{"formula": "PdZnSrF6", "sg": "P312, trigonal", "xc": "r2SCAN meta-GGA", "field gradient Vzz (Sr) [×10²¹ V/m²]": -1.85, "field gradient's asymmetry (Sr)": 0.00, "quadrupole coupling size (Sr) [MHz]": 13.6, "highest NQR line (Sr) [MHz]": 2.27, "field gradient Vzz (Zn) [×10²¹ V/m²]": 0.59, "field gradient's asymmetry (Zn)": 0.00}
{"formula": "AgNi2Ta", "sg": "P4/mmm, tetragonal", "xc": "r2SCAN+rVV10", "volume [Å³/atom]": 14.0}
{"formula": "Zn5CuPt4", "sg": "P4/mmm, tetragonal", "xc": "r2SCAN meta-GGA", "plasma frequency [eV]": 6.71, "rms Fermi velocity [×10⁵ m/s]": 10.0, "resistivity times mean free path [×10⁻¹⁶ Ω m²]": 11.9, "lowest plasma frequency [eV]": 6.23, "highest plasma frequency [eV]": 7.57, "resistivity times mean free path along best axis [×10⁻¹⁶ Ω m²]": 10.4}
{"formula": "RbTlB2Cl8", "sg": "P-3", "xc": "r2SCAN+rVV10", "volume [Å³/atom]": 26.6}
{"formula": "GaSiS3", "sg": "P-31m", "case": "electrons", "xc": "r2SCAN + spin-orbit coupling", "Seebeck coefficient at 600 K (doping 1e+18 per cm³) [μV/K]": -638, "Seebeck coefficient at 600 K (doping 1e+19 per cm³) [μV/K]": -440, "Seebeck coefficient at 600 K (doping 1e+20 per cm³) [μV/K]": -247, "Seebeck coefficient at 600 K (doping 1e+21 per cm³) [μV/K]": -90}
{"formula": "SrTiO3(110) (Pm-3m)/GdTaO4(001) (P2/c) interface", "xc": "r2SCAN+rVV10", "work of separation [J/m²]": 1.67, "shortest distance across [Å]": 2.06, "interface dipole [eV]": -0.45}
{"formula": "SnAuLaCa", "sg": "F-43m, cubic", "xc": "r2SCAN meta-GGA", "interband ε2 (0.5 eV)": 130, "interband ε2 (0.75 eV)": 40, "interband ε2 (1 eV)": 30, "interband ε2 (1.25 eV)": 33, "interband ε2 (1.5 eV)": 20, "interband ε2 (2 eV)": 19}
{"formula": "SnTl2S3", "sg": "C2/m, monoclinic", "xc": "r2SCAN+rVV10", "remark": "without LO-TO splitting", "top optical phonon [cm-1]": 371}
{"formula": "Mg3BaTe4", "sg": "Pm-3m, cubic", "xc": "mBJ", "calculated band gap [eV]": 0.57}
{"formula": "Zr8Co2Ru", "sg": "C2/m", "xc": "r2SCAN meta-GGA", "unscreened plasma energy of free electrons [eV]": 2.37, "least unscreened plasma energy over polarisations [eV]": 1.96, "lowest plasmon [eV]": 16.32, "sunlight absorbed by an opaque piece [%]": 41, "daylight through a 10 nm film [%]": 17, "width of hyperbolic range [eV]": 0.00}
{"formula": "Sc2Cu2Sr3O5Te2", "sg": "I4/mmm, tetragonal", "xc": "r2SCAN meta-GGA", "volume [Å³/atom]": 17.3}
{"formula": "GaZrIr2", "sg": "I4/mmm, tetragonal", "xc": "r2SCAN meta-GGA", "states at the Fermi level [per eV per atom]": 0.23}
{"formula": "TaMnCa2O6", "sg": "P2_1/c, monoclinic", "xc": "r2SCAN+U", "largest spin moment within a sphere [μB]": 3.31, "best other order less best altermagnet [meV per magnetic atom]": -2.4}
{"formula": "AlYBa2Se5", "sg": "P-1, triclinic", "case": "V_Ba, site 2i at 0.13 0.48 0.29", "xc": "r2SCAN+rVV10 with HSE06 band edges", "remark": "further charges may be stable", "unpaired electrons (charge +3)": 1, "unpaired electrons (charge +2)": 0.00, "unpaired electrons (charge -1)": 1, "unpaired electrons (charge -2)": 0.00}
{"formula": "MgSiSbAs", "sg": "I2_12_12_1, orthorhombic", "xc": "GGA-PBEsol", "energy of formation [eV/atom]": -0.13}
{"formula": "AlIn2", "sg": "C2/m, monoclinic", "xc": "DFT-LDA", "density of states within about 0.2 eV of the Fermi level [states/eV per atom]": 0.441}